Simulation summary

crystal; space group; theory; Vzz(Fr) [×10²¹ V/m²]; quadrupole asymmetry parameter for francium; Vzz(Mo) [×10²¹ V/m²]; quadrupole asymmetry parameter for molybdenum; abs(CQ) for Mo [MHz]; max. NQR freq. (Mo) [MHz]
Fr₂MoOF₅; No. 107; r²SCAN+U; -3.23; 0.60; -2.65; 0.00; 1.41; 0.423